Computed values

Ba$_2$UO$_2$(PO$_4$)$_2$ in C2/m, no. 12
functional: r2SCAN meta-GGA
energy separation between the two highest valence bands: 0.07 eV

Ca$_2$PdAg$_3$ in Cm, no. 8
functional: r2SCAN meta-GGA
400–700 nm absorption cross section per volume of a sphere in water in the small-particle limit: 31 μm²/μm³
700–1350 nm absorption cross section per volume of a sphere in water in the small-particle limit: 6.4 μm²/μm³

ScLaPt$_2$Al$_2$ in P$\bar{3}$m1, no. 164, under 8 GPa
functional: HISS
calculated energy gap: 0.00 eV

Ba$_2$Pd$_6$ZnBi in C2/m, no. 12
functional: r2SCAN meta-GGA
density of states at the Fermi energy including spin-orbit interaction: 0.43 per eV per atom

Ga$_3$Am(BO$_3$)$_4$ in C2, no. 5
functional: r2SCAN meta-GGA
n-type DOS effective mass: 12 m0
effective conduction band density of states (300 K): 1e+21 cm⁻³
energy separation to the next conduction band of the same spin: 2.87 eV
E$_{CBM}$(opposite spin) − E$_{CBM}$: 2.56 eV
density of states effective mass of holes: 17 m0
VB effective density of states at 300 K: 1.8e+21 cm⁻³

CsIr$_2$As$_2$ in I4/mmm, no. 139
functional: r2SCAN meta-GGA
Ir 5d contribution to N(E$_F$) in states per eV per Ir atom: 0.25
As 4s contribution to N(E$_F$) in states per eV per As atom: 0.007
As 4p contribution to N(E$_F$) in states per eV per As atom: 0.26

Ti$_2$TaSb in Ama2, no. 40
functional: r2SCAN meta-GGA
magnitude of the Sb quadrupole coupling constant: 7.63 MHz
maximum antimony nuclear quadrupole resonance (NQR) frequency: 2.29 MHz

PdSb2F12 in P-1
functional: r2SCAN+rVV10
elastic constant C$_{44}$: 12.8 GPa
elastic constant C$_{55}$: 16.2 GPa
elastic constant C$_{66}$: 6.5 GPa
elastic constant C$_{14}$: -2.7 GPa
elastic constant C$_{15}$: -2.2 GPa
elastic constant C$_{16}$: -1.0 GPa

V$_3$ICl$_7$ in P3m1, no. 156
functional: HSE06 hybrid DFT
maximum absolute local magnetic moment on V (atomic-sphere integration): 2.36 Bohr magnetons

beta-silicon nitride, $\mathrm{B_{Si}}$-$\mathrm{O_{N}}$ pair
functional: HSE06 hybrid DFT
remark: the host may rearrange around O_N(-1)
pairing energy ($\mathrm{B_{Si}}$[−] + $\mathrm{O_{N}}$[−] ⇌ ($\mathrm{B_{Si}}$–$\mathrm{O_{N}}$)[2−], isolated defects minus complex): -0.36 eV

Na2Sr2(SO4)3 in I213
functional: HSE06 hybrid DFT
V/N: 14.5 A^3/atom

BaSr$_2$Al in P4/mmm, no. 123
functional: r2SCAN meta-GGA
Ba 5d contribution to N(E$_F$) in states per eV per Ba atom: 0.71
Sr 4d contribution to N(E$_F$) in states per eV per Sr atom: 0.40
Al 3p contribution to N(E$_F$) in states per eV per Al atom: 0.61

Sc$_2$HfZrN$_4$ in P2/m, no. 10
functional: r2SCAN meta-GGA
400–700 nm absorption cross section per volume of a sphere in water in the small-particle limit: 43 μm²/μm³
700–1350 nm absorption cross section per volume of a sphere in water in the small-particle limit: 3.0 μm²/μm³

Pt$_5$InTe in P4/mmm, no. 123
functional: r2SCAN meta-GGA
hyperbolic bandwidth: 0.00 eV
absorptive part ε$_2$ of the interband dielectric function averaged from 800 to 2500 nm: 37

Sc$_3$RhCo$_2$ in P4/mmm, no. 123
functional: DFT (PBEsol)
a-axis lattice constant: 3.119 Å
lattice parameter c: 9.325 Å
density: 6.510 g cm⁻³
average nearest-neighbor distance ⟨d$_{NN}$⟩: 2.685 Å

Cu$_2$CdSiTe$_2$S$_2$ in Fmm2, no. 42
functional: r2SCAN meta-GGA
electron mass parallel to the a-axis: 0.22 m0
electron effective mass along [010]: 0.24 m0
electron effective mass along c: 0.26 m0

Na$_2$BePbP$_2$ in P3m1, no. 156
functional: DFT-LDA
V/N: 20.7 A^3/atom

Zr$_2$Pt$_9$Sb in P4/mmm, no. 123
functional: r2SCAN meta-GGA
450 nm reflectance: 58 %
550 nm reflectance: 56 %
633 nm reflectance: 57 %
650 nm reflectance: 57 %

Zn$_2$MoO$_4$(TeO$_3$) in P2$_1$, no. 4, $\mathrm{H_{i}}$
functional: HSE06 hybrid DFT
remark: further charges may be stable
(+/−) defect level above the top of the valence band: 3.99 eV
(+/−) defect level below the bottom of the conduction band: 0.80 eV

LaMn$_2$BSi$_2$ in P4/mmm, no. 123, $\mathrm{Al_{Si}}$, 1 of 8 replaced
functional: MACE-MPA-0 (machine-learned potential)
ΔE$_{sub}$: 0.44 eV

76HfO$_2$-24TiO$_2$ glass (mol%)
functional: r2SCAN+rVV10
remark: a learned potential made the glass
κ$_{min}$ (Cahill-Pohl, 300 K): 0.96 W/(m K)
Cahill-Pohl minimum thermal conductivity at high temperature: 1.1 W/(m K)
longitudinal wave velocity: 4.93 km/s
v$_T$: 2.58 km/s

Sc$_6$CS$_5$ in C2/m, no. 12
functional: r2SCAN meta-GGA
Sc 3d contribution to N(E$_F$) in states per eV per Sc atom: 0.73
C 2p contribution to N(E$_F$) in states per eV per C atom: 0.043
S 3p contribution to N(E$_F$) in states per eV per S atom: 0.053

Nb4AlC3 in P63/mmc, (10-12) surface
functional: r2SCAN meta-GGA
surface energy per unit area: 2.34 J/m2

TiCuAl$_4$ in I4/mmm, no. 139
functional: r2SCAN meta-GGA
bulk resistivity at room temperature: 16.0 μΩ·cm